| Compound | Space group | System | Theory | Remark | Result | measured |
|---|---|---|---|---|---|---|
| Zn24Hg7PbS32 | Cm, no. 8 | - | r2SCANh | - | calculated bandgap 1.99 eV | - |
| Cu3SeCl2 | Cc, no. 9 | - | r2SCAN | - | g(EF) 0.61 per eV per atom | - |
| alpha-aluminum(III) oxide | R-3c, no. 167 | electrons in the conduction band | r2SCAN+SOC | - | thermopower S with 1e+18 carriers/cm³ at 300 K -374 μV/K; thermopower S with 1e+19 carriers/cm³ at 300 K -186 μV/K; thermopower S with 1e+20 carriers/cm³ at 300 K -55 μV/K | - |
| RhNi14Fe | Amm2, no. 38 | - | r2SCAN | - | magnetic moment on the iron atom 3.15 Bohr magnetons; magnetic moment on the rhodium atom 0.73 Bohr magnetons | - |
| Cu2TaSrAs3 | Pnma, no. 62 | - | r2SCAN | - | theoretical density 7.65 g/cm3; energy relative to the most stable decomposition products 37 meV/atom; cohesive energy (E_coh) 4.33 eV atom⁻¹; electronic density of states at the Fermi level N(EF) 0.15 per eV per atom | - |
| AlIr2Co2Ti2Mg | P-4m2, no. 115 | - | r2SCAN | - | logarithmic volume derivative of the magnetic moment 1.95; K 184 GPa | - |
| K2In7 | P-3m1 | - | r2SCAN | - | theoretical density 5.49 g/cm3; energy relative to the most stable decomposition products 50 meV/atom; cohesive energy (E_coh) 2.26 eV atom⁻¹; electronic density of states at the Fermi level N(EF) 0.45 per eV per atom | - |
| Sn2BaS4 | Pnma, no. 62 | - | r2SCAN+rVV10 shifted to the HSE06 gap | - | calculated absorption threshold measured from the band-gap energy 0.21 eV; direct absorption edge (α = 10 μm⁻¹) 2.66 eV; direct optical absorption coefficient α at λ = 589 nm 0.00 per μm; photovoltaic efficiency limit of a 0.5 μm film from direct optical transitions 15.6 % | - |
| cubic zirconium(III) nitride | - | +6.75% shear strain between [001] and [110] | HISS | - | D(E) averaged from about 0.2 eV below to about 0.2 eV above EF 0.254 states/eV per atom; Fermi-surface average of vF 12.51 10⁵ m/s; shear stress 9.886 GPa | - |
| Zn2Rh3W | P4/mmm, no. 123 | - | r2SCAN | - | g(EF) 0.55 per eV per atom | - |
| amorphous AlSiZrOx (Al:Si:Zr = 59:26:15) | - | - | r2SCAN with HSE06's shift | a learned potential made the glass | calculated Tauc gap 5.515 eV; n (λ = 633 nm) 1.724 | - |
| 4H-SiC | P63mc | V on C's site, site 2a at 0 0 0.19 | HSE06 | - | (+2/+1) charge transition level above the VBM 1.23 eV; (+2/+1) charge transition level below the CBM 1.91 eV; (+1/0) charge transition level above the VBM 1.82 eV; (+1/0) charge transition level below the CBM 1.32 eV | SiC (4H, P63mc): defect level above the valence band = 1.4 eV (for V, donor), defect level below the conduction band = 1.42 eV (for V, donor, V5+/V4+, Hall effect) |
| Ti2N | P-3m1 | - | r2SCAN | - | interband contribution to ε2 at 3 eV 12; interband contribution to ε2 at 5 eV 9.2 | - |
| Pd2LaBaP2 | P-3m1, no. 164 | - | PET-OMat-S (machine-learned potential) | without LO-TO splitting | highest-frequency Γ mode without LO–TO splitting 254 cm-1 | - |
| Ti6C5F | C2/m, no. 12 | - | r2SCAN | - | Ti 3d PDOS per atom integrated over occupied states 2.7; normalized first moment of the occupied Ti 3d projected density of states about EF -3.32 eV; C 2p PDOS per atom integrated over occupied states 3.4; normalized first moment of the occupied C 2p projected density of states about EF -3.46 eV; F 2p PDOS per atom integrated over occupied states 5.6; normalized first moment of the occupied F 2p projected density of states about EF -8.76 eV | - |
| LaSn2Sb | P4/mmm | Ge substituting for Sb, 1 in 8 | r2SCAN | - | cell parameter a 4.687 angstrom; c-axis lattice parameter 5.043 angstrom; average distance from the dopant site to its 12 nearest neighbors 3.341 angstrom; volume change per atom -1.099 % | - |
| Zr2HfSc | Pnma, no. 62 | (001) surface, 6.4 Å film | r2SCAN | - | surface formation energy 1.82 J/m² | - |
| Ga4GeSb2Te | I-42m, no. 121 | O_Sb center, in the growth that favours it most | r2SCAN+rVV10 with HSE06 band edges | - | ΔEf(q = +1) with the Fermi energy at the VBM 2.17 eV; ΔEf(q = -1) with the Fermi energy at the VBM 2.76 eV; ΔEf(q = -2) with the Fermi energy at the VBM 4.19 eV; ΔEf(q = -3) with the Fermi energy at the VBM 5.04 eV | - |
| AuPS4 | P-1, no. 2 | Va_S center, site 2i at 0.19 0.77 0.48 | HSE06 | From another starting structure this defect rearranged the whole cell, so a lower form exists, its energies are upper limits, and its levels may be wrong | (0/-1) charge transition level above the VBM 1.80 eV; (0/-1) charge transition level below the CBM 0.06 eV | - |
| AlPd2Hf2Sb | I-42d, no. 122 | Va_Al center | r2SCAN with HSE06 band edges | - | (+3/+2) charge transition level above the VBM 0.06 eV; (+3/+2) charge transition level below the CBM 0.63 eV; (+2/+1) charge transition level above the VBM 0.20 eV; (+2/+1) charge transition level below the CBM 0.49 eV; (+1/0) charge transition level above the VBM 0.32 eV; (+1/0) charge transition level below the CBM 0.37 eV | - |
| Cu (111) deposited on TeO2 (101) | - | - | r2SCAN+rVV10 | - | interfacial spacing d 2.02 angstrom | - |
| ZnRh5Mo4 | P4/mmm, no. 123 | - | MACE-MPA-0 (machine-learned potential) | - | formation energy per atom -0.23 eV atom⁻¹ | - |
| TlSr2PuBr8 | P2/m | - | r2SCAN+U | - | average Bader volume of Tl 33.1 Å³; average Bader volume of Sr 20.4 Å³; average Bader volume of Pu 21.8 Å³; average Bader volume of Br 44.0 Å³ | - |
| tetragonal IrV | - | - | optB88-vdW | - | lowest optical-branch frequency at the BZ center (negative for an imaginary mode) 161.9 cm-1 | - |